Simulation summary

compound	symmetry	method	result
α-BaZr(PO4)2	C2/m	r2SCAN shifted to the HSE06 gap	onset of direct absorption at 1 per μm 6.24 eV; calculated onset above band gap 0.08 eV; onset of direct absorption at 10 per μm 6.61 eV; direct absorption at 589 nm 0.00 per μm; efficiency of an ideal solar cell 0.5 μm thick by direct absorption 0.0 %
ScTiAs₂	R3̄m	r2SCAN	nearest neighbours (Ti–As) 2.61 Å; nearest neighbours (Sc–As) 2.70 Å